formula & symmetry & functional & result \\
\hline
orthorhombic Nb₂WZrSe₈ & Imm2 & PBE+D3(BJ) & unit cell volume (24 atoms) 517.0 Å³ \\
trigonal HfZrS₄ & P-3m1 & PBE+D3(BJ) & cell volume V 129.9 Å³; number of formula units Z 1 \\
orthorhombic SrAlHO₂ & Pmma & r²SCAN & unit cell volume 107.9 Å³; number of atoms in the cell 10; volume per atom 10.79 Å³ \\
hexagonal AcIn₅ & P6/mmm & r²SCAN & unit cell volume (Z = 1) 167.0 Å³ \\
cubic CoGe₂ & Fm-3m & LDA & unit cell volume (12 atoms) 172.1 Å³; volume per atom 14.34 Å³ \\
orthorhombic KLaHf₂O₆ & Amm2 & SevenNet-l3i5 (machine-learned potential) & volume of the conventional unit cell 282.7 Å³; number of formula units Z 2; volume per atom 14.14 Å³ \\
trigonal InVCSn & P3m1 & GGA-PBEsol & unit cell volume (Z = 1) 77.72 Å³ \\
CdThBr6 & C2/m & r2SCAN+D3(BJ) & cell volume 539.7 Å³; number of formula units Z 2 \\
orthorhombic SrCaGeO₄ & Cmcm & rigid-ion Morse (force field) & unit-cell volume (Z = 4) 348.5 Å³; volume per atom 12.45 Å³ \\
cubic LiNbPtZn & F-43m & r²SCAN & unit cell volume 232.5 Å³; number of formula units Z 4 \\
monoclinic AsPTe₃ & C2/m & PBE+D3(BJ) & volume of the conventional unit cell 520.5 Å³; number of atoms in the cell 20; volume per atom 26.03 Å³ \\
cubic Y₂CuGa & Fm-3m & r²SCAN & cell volume 351.6 Å³; number of atoms in the cell 16; volume per atom 21.98 Å³ \\
HfSb & P213 & r2SCAN+rVV10 & unit-cell volume 174.6 Å³; number of formula units Z 4 \\
tetragonal Ta₂Ir₃Al₃ & P-4m2 & GGA-PBEsol & volume of the conventional unit cell (8 atoms) 119.8 Å³ \\
trigonal BaVPO₆ & P312 & PET-OMAD-S (machine-learned potential) & volume of the conventional unit cell (9 atoms) 114.9 Å³ \\
tetragonal Si₃As₂Se₃ & P-4 & r2SCAN+rVV10 & volume of the conventional unit cell (16 atoms) 367.8 Å³; volume per atom 22.99 Å³ \\
orthorhombic RbAuTe & Pmma & r²SCAN & conventional cell volume 236.6 Å³; number of formula units Z 2; volume per atom 39.44 Å³ \\
hexagonal Zr₂Mo₃N₅ & P-6m2 & PET-MAD-S 1.6 (machine-learned potential) & volume of the conventional unit cell 109.7 Å³; number of atoms in the cell 10 \\
monoclinic ordered Ge₀.₅Si₀.₅O₂ & C2 & MACE-MPA-0 (machine-learned potential) & volume of the conventional unit cell 395.8 Å³; number of atoms in the cell 24; volume per atom 16.49 Å³ \\
trigonal WTi₂O₆ & P-31m & SCAN & volume of the conventional unit cell (9 atoms) 94.07 Å³ \\
tetragonal Sr₂Ti₂Sb₂OF₂ & I4/mmm & SevenNet-0 (machine-learned potential) & unit cell volume 360.0 Å³; number of atoms in the cell 18 \\
orthorhombic Zr₃NiN & Cmcm & optPBE-vdW & volume of the conventional unit cell 327.2 Å³; number of formula units Z 4; volume per atom 16.36 Å³ \\
In2B4N3Sb3 & P3m1 & rVV10 & unit cell volume 198.1 Å³; number of atoms in the cell 12 \\
orthorhombic YC & Pna2₁ & r2SCAN+rVV10 & volume of the unit cell 1368 Å³; number of formula units Z 40; volume per atom 17.10 Å³ \\
tetragonal CrNi₄ & I4/m & GGA-PBEsol & unit cell volume (10 atoms) 104.1 Å³; volume per atom 10.41 Å³ \\
Nb2Au & P4/nmm & r2SCAN+rVV10 & unit-cell volume 105.8 Å³; number of formula units Z 2 \\
trigonal ErAlSi₂ & P-3m1 & PET-OMat-S (machine-learned potential) & volume of the conventional unit cell (Z = 2) 154.8 Å³; volume per atom 19.35 Å³ \\
hexagonal Sc₂TiB₄S & P-6m2 & r²SCAN & unit cell volume 88.88 Å³; number of formula units Z 1; volume per atom 11.11 Å³ \\
Pu2C3-type Y₂C₃ & - & PET-OMat-S (machine-learned potential) & volume of the unit cell (40 atoms) 559.4 Å³; volume per atom 13.99 Å³ \\
tetragonal Ni₂Al₃ & I4/mmm & GGA-PBEsol & volume of the conventional unit cell (10 atoms) 124.8 Å³ \\
monoclinic Y₃Sc₄N₇ & C2/m & PET-OMat-S (machine-learned potential) & unit cell volume (Z = 2) 361.7 Å³ \\
rhombohedral ordered In₀.₂₅Ga₀.₂₅Al₀.₅Sb & R3m & SevenNet-l3i5 (machine-learned potential) & unit-cell volume (hexagonal axes) 759.5 Å³; number of atoms in the cell 24 \\